Calculated properties

Within r2SCAN, the 189Os Mössbauer spectrum of OsB2 (P63/mmc) is found to have an isomer shift against a source of ¹⁸⁹Ir (Os) of 0.42 mm/s. The 189Os Mössbauer resonance in NaAcOsO6 (#149) was studied in r2SCAN, where its isomer shift against a source of ¹⁸⁹Ir (Os) equals -2.80 mm/s. The 189Os Mössbauer resonance in Ag3OsCl8 (#21) was studied in r²SCAN+rVV10, where its isomer shift against a source of ¹⁸⁹Ir (Os) equals 0.73 mm/s. Within r²SCAN+rVV10, the 189Os Mössbauer resonance in OsBr6Cl (#15) is found to have an isomer shift against a source of ¹⁸⁹Ir (Os) of 0.44 mm/s.